Simulation summary

[r2SCAN+rVV10] LiNbI6 (space group C2/m): hole density-of-states effective mass = 2.1 m0, valence-band effective DOS at room temperature = 7.7e+19 per cm³, E(VB) − E(VB−1) = 0.04 eV
[r2SCAN+rVV10] TlAu3O6 (space group C2/m): hole density-of-states effective mass = 1.3 m0, valence-band effective DOS at room temperature = 3.7e+19 per cm³, E(VB) − E(VB−1) = 0.27 eV